Simulation summary

| Formula | Symmetry | System | Functional | Remark | Result |
|---|---|---|---|---|---|
| Ca1 Cr1 P2 Rh1 | #119 | - | r²SCAN | - | energy of formation -0.94 eV per atom |
| B1 Y7 | #12 | - | r²SCAN | the magnetic order is undecided | net moment 0.48 μB per atom |
| C13H10ClI2N | #15 | - | r²SCAN+rVV10 | - | computed least direct gap with spin-orbit coupling 1.41 eV |
| F6 Fr2 Ir1 Rb1 | #225 | - | r²SCAN | - | electrons per atom (filled shells, Rb 4p) 6.0; band centre from the valence band top (filled shells, Rb 4p) -10.49 eV; electrons per atom (filled shells, Ir 5d) 7.0; band centre from the valence band top (filled shells, Ir 5d) -1.72 eV; electrons per atom (filled shells, F 2p) 5.7; band centre from the valence band top (filled shells, F 2p) -4.79 eV |
| As2 Cs1 Zn2 | #139 | - | r²SCAN | - | net moment 0.00 μB per atom |
| N2 O2 Pd1 | #166 | - | r²SCAN+rVV10 | - | quadrupole coupling size (O) 3.82 MHz; highest NQR line (O) 1.14 MHz |
| La6GeAs3P2 | C2/m | - | r²SCAN+rVV10 | - | resistivity times mean free path along worst axis 49.6 ×10⁻¹⁶ Ω m² |
| Ga1 H7 Rb1 Sm1 | #2 | - | PET-OMat, harmonic, on a structure that the potential relaxed and DFT didn't | - | lowest optical phonon at Γ (negative if imaginary) by a learned potential 14 cm⁻¹; highest phonon at Γ without the LO shift by a learned potential 1825 cm⁻¹; lowest phonon among the waves that double the cell (negative if imaginary) by a learned potential 6 cm⁻¹; most imaginary phonon (negative, or 0 if there is none) by a learned potential 0 cm⁻¹; top of the phonon spectrum by a learned potential 1827 cm⁻¹; mean phonon frequency by a learned potential 680 cm⁻¹ |
| Cu2 Mg1 Se3 Si1 Te1 | #8 | F atom occupying a Te lattice site, defect formation energy minimized over growth conditions | r²SCAN with HSE06 band edges | - | formation energy with Fermi level in mid gap 2.07 eV |
| Mo2 Ta5 | - | (0001) thin film, ~13 Å slab cut parallel to {111} of the cubic parent structure, with Nb occupying the outermost Ta sites | HSE06 | - | density of states within about 0.2 eV of the Fermi level 0.929 states/eV per atom |
| K1 O5 Pu1 V1 | #15 | - | r²SCAN+U | - | quadrupole coupling size (V) 1.29 MHz; highest NQR line (V) 0.266 MHz |
| Rb3Na2CeF9 | P-3m1 | - | r²SCAN | - | volume 17.9 Å³ per atom |
| In2TeS2 | I41md | - | r²SCAN+rVV10 | - | electron mass (in the ab plane) 0.25 m_e; electron mass (along c) 0.25 m_e |
| As5 La3 Mo1 | #176 | - | r²SCAN | the magnetic order is undecided | net moment 0.19 μB per atom |
| BeCdGe2As4 | I-4 | - | r²SCAN | - | mean longitudinal polar phonon 31 meV |
| Ga3 Ru1 | #136 | (100) surface plane, 2 Ga termination above RuGa2, from the bulk band edges | HSE06 | - | surface electron affinity 3.70 eV |
| Cs1 Ge4 Li12 Na3 O16 | #87 | - | r²SCAN | - | field gradient Vzz (Cs) -1.60 ×10²¹ V/m²; field gradient's asymmetry (Cs) 0.00; quadrupole coupling size (Cs) 0.132 MHz; highest NQR line (Cs) 0.028 MHz; field gradient Vzz (Ge) 3.55 ×10²¹ V/m²; field gradient's asymmetry (Ge) 0.03 |
| Ag1 Au2 Ga2 Lu1 | #164 | - | GGA-PBEsol | - | lowest optical phonon at the zone centre (negative if imaginary) 42.23 cm⁻¹ |
| As1 In3 P2 | #9 | - | HSE06 with spin–orbit coupling | - | undoped carriers of each sign (600 K) 4.3e+14 per cm³; undoped carriers of each sign (900 K) 2.5e+16 per cm³ |
| Si2 Sn1 | #141 | biaxially strained by -2.25% in the (001) plane | GGA-PBEsol | - | lowest optical phonon at the zone centre (negative if imaginary) 62.90 cm⁻¹; mean lattice thermal conductivity at 300 K 36.30 W/(m K); lattice thermal conductivity across the c axis at 300 K 40.37 W/(m K); lattice thermal conductivity along the c axis at 300 K 28.16 W/(m K); mean lattice thermal conductivity at 300 K with a single isotope of each element 40.31 W/(m K) |
| In1 O6 Y3 | #148 | Sn atom occupying an In lattice site, Wyckoff 3a (0, 0, 0), at the chemical potential limit that most favors the defect | r²SCAN with HSE06 band edges | - | formation energy with Fermi level in mid gap -0.54 eV |
| Al1 O6 Sc1 Zn3 | #160 | - | r²SCAN | - | electronic permittivity 3.82; ionic permittivity 7.44; refractive index 1.95; birefringence 0.038; reflectance below the gap 0.104; electronic polarisability 14.2 Å³ per formula unit |
| diamond-cubic Ge | Fd-3m | Ge vacancy | r²SCAN | - | transition level above valence band (0/-1) 0.11 eV; transition level above valence band (-1/-2) 0.24 eV; transition level above valence band (-2/-3) 0.46 eV; transition level above valence band (-3/-4) 0.59 eV |
| spinel Y2CdSe4 | Fd-3m | - | HSE06 | - | electronic permittivity 6.09; refractive index 2.47; birefringence 0.000; reflectance below the gap 0.179; electronic polarisability 29.9 Å³ per formula unit |